tetragonal Fe4Cd3Ge (P4/mmm, #123)
functional: PET-OMat-S (machine-learned potential)
unit cell volume (Z = 1): 121.8 Å³

CrH2 (I4/mmm)
functional: DFT (r2SCAN)
unit cell volume: 40.32 Å³
number of atoms in the cell: 6

monoclinic barium pentafluoroaluminate (BaAlF5) (P21/c, #14)
functional: DFT (r2SCAN)
unit cell volume: 758.2 Å³
number of atoms in the cell: 56

tetragonal MnRuPtCo (P4mm, #99)
functional: DFT (PBEsol)
remark: not the ground state
unit cell volume: 51.35 Å³
number of atoms in the cell: 4

SnGe2S3 (Cm)
functional: DFT (PBEsol)
remark: doubtful: it relaxed to a cell whose proportions differ from the given one's by over 8%
unit cell volume (12 atoms): 256.2 Å³

Ca3Bi3As2PS3 (Cm)
functional: DFT (PBEsol)
unit cell volume: 592.3 Å³
number of atoms in the cell: 24
volume per atom: 24.68 Å³

triclinic YScZrO5 (P1, #1)
functional: DFT (r2SCAN)
unit cell volume (Z = 4): 402.6 Å³

SnGe (F-43m)
functional: r2SCAN+rVV10
unit cell volume: 228.0 Å³
number of formula units Z: 4

tetragonal Zn3PbSn2P6 (P-4m2, #115)
functional: SevenNet-l3i5 (machine-learned potential)
unit cell volume (12 atoms): 286.7 Å³
volume per atom: 23.89 Å³

tetragonal iridium monoboride (IrB) (P4/nmm, #129)
functional: HSEsol
unit cell volume (Z = 2): 41.46 Å³

tetragonal Sr3ZrTi2O9 (P4/mmm, #123)
functional: DFT (PBEsol)
unit cell volume: 189.7 Å³
number of formula units Z: 1

hexagonal NbCrN2 (P-6m2, #187)
functional: MACE-MPA-0 (machine-learned potential)
unit cell volume: 39.39 Å³
number of atoms in the cell: 4

trigonal Ni4Be3Si3 (P-3m1, #164)
functional: DFT (PBEsol)
unit cell volume (Z = 1): 108.8 Å³

cubic HgGa2O4 (Fd-3m, #227)
functional: DFT (r2SCAN)
unit cell volume: 656.9 Å³
number of formula units Z: 8
volume per atom: 11.73 Å³

tetragonal TiZrC2 (P4/mmm, #123)
functional: revPBE
unit cell volume: 47.57 Å³
number of formula units Z: 1
volume per atom: 11.89 Å³

orthorhombic Zr3Ga4 (Immm, #71)
functional: SevenNet-l3i5 (machine-learned potential)
unit cell volume: 264.5 Å³
number of formula units Z: 2

pyrochlore-type lanthanum zirconate
functional: DFT (r2SCAN)
unit cell volume: 1265 Å³
number of formula units Z: 8

trigonal Ta3NbP4 (P3m1, #156)
functional: DFT (PBE)
unit cell volume: 155.9 Å³
number of formula units Z: 1

B2 MgY (Pm-3m)
functional: rSCAN
unit cell volume (2 atoms): 55.21 Å³
volume per atom: 27.61 Å³

trigonal AlGa3O4F4 (P3m1, #156)
functional: DFT (LDA)
unit cell volume: 132.9 Å³
number of formula units Z: 1
volume per atom: 11.07 Å³

triclinic PtC10N2H8Cl2F2 (P-1, #2)
functional: r2SCAN+rVV10
unit cell volume (25 atoms): 284.5 Å³

tetragonal bismuth oxyselenide (Bi2O2Se) (I4/mmm, #139)
functional: DFT (PBE)
unit cell volume: 190.6 Å³
number of formula units Z: 2

UAl2 (Fd-3m)
functional: DFT (r2SCAN)
remark: doubtful
unit cell volume: 456.5 Å³
number of formula units Z: 8

tetragonal RuNi (P4/mmm, #123)
functional: DFT (PBEsol)
unit cell volume: 23.82 Å³
number of formula units Z: 1

orthorhombic Ge4SPoTe2 (Fmm2, #42)
functional: PET-MAD-S 1.6 (machine-learned potential)
unit cell volume (32 atoms): 872.6 Å³
volume per atom: 27.27 Å³

Fe4B3 (C2/c)
functional: DFT (PBEsol)
unit cell volume: 231.6 Å³
number of formula units Z: 4

tetragonal Ti4Nb4Pt9 (I4mm, #107)
functional: DFT (PBEsol)
unit cell volume: 522.6 Å³
number of formula units Z: 2

VSTe (P3m1)
functional: rVV10
unit cell volume (12 atoms): 266.6 Å³

tetragonal K2MgCl4 (I4/mmm, #139)
functional: r2SCAN+rVV10
unit cell volume (14 atoms): 371.6 Å³
volume per atom: 26.54 Å³

tetragonal TaCoPt2Al4 (P4/mmm, #123)
functional: DFT (LDA)
unit cell volume (8 atoms): 111.2 Å³

orthorhombic Zr2(PO4)3 (Pbcn, #60)
functional: DFT (r2SCAN)
unit cell volume (68 atoms): 1026 Å³
volume per atom: 15.09 Å³

orthorhombic Ag12Ga3Au (Fmm2, #42)
functional: hybrid DFT (HSE06)
unit cell volume (64 atoms): 1110 Å³